Calculated properties

non-crystalline Al0.53Si0.28Li0.11Sr0.08O1.49
functional: r2SCAN+rVV10
remark: a learned potential made the glass
high-frequency relative permittivity (ε_∞): 2.55
static dielectric constant ε_0: 7.54

non-crystalline Ge9Sb17Se64Te10
functional: r2SCAN+rVV10
remark: a learned potential made the glass
high-frequency relative permittivity (ε_∞): 9.99
static dielectric constant ε_0: 21.8

non-crystalline Hf0.88Te0.12O2
functional: r2SCAN+rVV10
remark: a learned potential made the glass
high-frequency relative permittivity (ε_∞): 4.35
static dielectric constant ε_0: 20.0

SiO₂-ZnO glass (37 mol% ZnO, balance SiO₂)
functional: r2SCAN+rVV10
remark: a learned potential made the glass
high-frequency relative permittivity (ε_∞): 2.55
static dielectric constant ε_0: 6.31

non-crystalline La0.53Al0.31Ti0.16O1.58
functional: r2SCAN+rVV10
remark: a learned potential made the glass
high-frequency relative permittivity (ε_∞): 3.87
static dielectric constant ε_0: 20.1

non-crystalline Ge38Sb19Se43
functional: r2SCAN+rVV10
remark: a learned potential made the glass
high-frequency relative permittivity (ε_∞): 13.5
static dielectric constant ε_0: 22.7

amorphous Zr51Si49 oxynitride with 33% N
functional: r2SCAN+rVV10
remark: a learned potential made the glass
high-frequency relative permittivity (ε_∞): 4.40
static dielectric constant ε_0: 16.2

amorphous B49H30N21 at 2.272 g/cm³
functional: r2SCAN+rVV10
remark: a learned potential made the glass
high-frequency relative permittivity (ε_∞): 5.96
static dielectric constant ε_0: 10.3

non-crystalline Ta0.58Bi0.19Ti0.16Ba0.07O2.125
functional: r2SCAN+rVV10
remark: a learned potential made the glass
high-frequency relative permittivity (ε_∞): 4.48
static dielectric constant ε_0: 24.8

amorphous Si63Al37 oxide
functional: r2SCAN+rVV10
remark: a learned potential made the glass
high-frequency relative permittivity (ε_∞): 2.25
static dielectric constant ε_0: 4.68